DFT results

Compound	Space group	Functional	Density of states within about 0.4 eV of the Fermi level [states/eV per atom]
Ba3MgO	Pm-3m	BLYP	0.893
Ta3PbS6	P6_3/mcm	SOGGA	0.307